Simulation summary

formula & symmetry & theory & remark & result & observed \\
\hline
C$_{10}$H$_{26}$Cl$_{2}$MgN$_{6}$O$_{8}$ & P$\bar{1}$ & r2SCAN+rVV10 & - & convex hull distance ΔE$_{hull}$ 100 meV/atom; E$_{coh}$ 4.32 eV/atom; volumetric mass density 1.57 g/cm³ & - \\
Rb2AgCdF6 & I4/mmm & DFT-r2SCAN & - & convex hull distance ΔE$_{hull}$ 26 meV/atom; E$_{coh}$ 3.43 eV/atom; volumetric mass density 4.88 g/cm³ & - \\
Cd2ZnS3 & Imm2 & DFT-r2SCAN & - & convex hull distance ΔE$_{hull}$ 12 meV/atom; E$_{coh}$ 2.93 eV/atom; volumetric mass density 4.59 g/cm³ & - \\
Fe1 Mo1 O6 Ti1 & P4$_{2}$nm & r2SCAN+U & - & convex hull distance ΔE$_{hull}$ 63 meV/atom; volumetric mass density 5.02 g/cm³ & - \\
NbSbO5 & C2/c & DFT-r2SCAN & - & convex hull distance ΔE$_{hull}$ 23 meV/atom; E$_{coh}$ 5.47 eV/atom; volumetric mass density 5.72 g/cm³; SOC-corrected formation energy -2.152 eV/atom & - \\
Br6 Cl2 Pb1 Sr3 & C2/m & r2SCAN+rVV10 & - & convex hull distance ΔE$_{hull}$ 86 meV/atom; E$_{coh}$ 3.84 eV/atom; volumetric mass density 4.00 g/cm³; SOC-corrected formation energy -2.115 eV/atom & - \\
BiZrNbO6 & P-31c & DFT-r2SCAN & - & convex hull distance ΔE$_{hull}$ 77 meV/atom; E$_{coh}$ 6.20 eV/atom; volumetric mass density 6.54 g/cm³; SOC-corrected formation energy -2.646 eV/atom & - \\
Br4 Sn1 Sr1 & C2/m & r2SCAN+rVV10 & - & convex hull distance ΔE$_{hull}$ 56 meV/atom; E$_{coh}$ 3.46 eV/atom; volumetric mass density 4.14 g/cm³; SOC-corrected formation energy -1.564 eV/atom & - \\
Cs1 F4 O10 P3 Ti2 & P2/c & DFT-r2SCAN & - & convex hull distance ΔE$_{hull}$ 0.0 meV/atom; E$_{coh}$ 5.52 eV/atom; volumetric mass density 2.92 g/cm³ & - \\
Ca2GaTaO6 & P21/c & DFT-r2SCAN & - & convex hull distance ΔE$_{hull}$ 0.0 meV/atom; E$_{coh}$ 6.25 eV/atom; volumetric mass density 6.18 g/cm³; SOC-corrected formation energy -3.046 eV/atom & - \\
C$_{10}$H$_{15}$ClN$_{4}$OSZn & P$\bar{1}$ & r2SCAN+rVV10 & - & convex hull distance ΔE$_{hull}$ 229 meV/atom; E$_{coh}$ 4.44 eV/atom; volumetric mass density 1.77 g/cm³ & - \\
Au1 Cl1 Cs2 & Cmcm & r2SCAN+rVV10 & - & convex hull distance ΔE$_{hull}$ 34 meV/atom; E$_{coh}$ 2.97 eV/atom; volumetric mass density 5.14 g/cm³; SOC-corrected formation energy -1.276 eV/atom & - \\
Mg1 Ni1 O6 Te2 & C2/c & r2SCAN+U & - & convex hull distance ΔE$_{hull}$ 138 meV/atom; volumetric mass density 5.80 g/cm³; SOC-corrected formation energy -1.472 eV/atom & - \\
Tm2S2ICl & Pmm2 & r2SCAN+rVV10 & 4f levels left out & convex hull distance ΔE$_{hull}$ 7 meV/atom; volumetric mass density 5.42 g/cm³; SOC-corrected formation energy -2.295 eV/atom & - \\
Ag1 F7 Mg2 Rb2 & I4/mmm & DFT-r2SCAN & - & convex hull distance ΔE$_{hull}$ 33 meV/atom; E$_{coh}$ 4.27 eV/atom; volumetric mass density 4.44 g/cm³ & - \\
BaRe2O8 & P-3m1 & r2SCAN+rVV10 & - & convex hull distance ΔE$_{hull}$ 54 meV/atom; E$_{coh}$ 5.89 eV/atom; volumetric mass density 5.46 g/cm³; SOC-corrected formation energy -2.151 eV/atom & BaRe2O8 (phase not stated): density = 5.91 g/cm³ \\
Ca1 N2 Sn1 & R$\bar{3}$m & DFT-r2SCAN & - & convex hull distance ΔE$_{hull}$ 0.0 meV/atom; E$_{coh}$ 4.33 eV/atom; volumetric mass density 5.94 g/cm³; SOC-corrected formation energy -0.600 eV/atom & - \\
Rb10Au4O3 & I4/mmm & DFT-r2SCAN & - & convex hull distance ΔE$_{hull}$ 19 meV/atom; E$_{coh}$ 2.45 eV/atom; volumetric mass density 4.74 g/cm³; SOC-corrected formation energy -0.670 eV/atom & - \\
Ga2 Gd4 O9 & P2$_{1}$/c & DFT-r2SCAN & - & convex hull distance ΔE$_{hull}$ 27 meV/atom; E$_{coh}$ 6.35 eV/atom; volumetric mass density 6.98 g/cm³ & - \\
Cl6 Cr1 Cu1 K1 & C2 & r2SCAN+U+rVV10 & - & convex hull distance ΔE$_{hull}$ 36 meV/atom; volumetric mass density 2.69 g/cm³ & - \\
K6 O1 Se2 & P$\bar{3}$m1 & r2SCAN+rVV10 & - & convex hull distance ΔE$_{hull}$ 0.0 meV/atom; E$_{coh}$ 2.80 eV/atom; volumetric mass density 2.71 g/cm³ & - \\
As2 Ba1 S4 & Cc & r2SCAN+rVV10 & - & convex hull distance ΔE$_{hull}$ 58 meV/atom; E$_{coh}$ 3.80 eV/atom; volumetric mass density 3.66 g/cm³ & - \\
O6 Te1 Tl6 & R$\bar{3}$ & DFT-r2SCAN & - & convex hull distance ΔE$_{hull}$ 0.0 meV/atom; E$_{coh}$ 3.37 eV/atom; volumetric mass density 9.51 g/cm³; SOC-corrected formation energy -0.850 eV/atom & - \\
Br3 Cd1 F1 Tl2 & Immm & r2SCAN+rVV10 & - & convex hull distance ΔE$_{hull}$ 50 meV/atom; E$_{coh}$ 2.90 eV/atom; volumetric mass density 6.44 g/cm³; SOC-corrected formation energy -1.219 eV/atom & - \\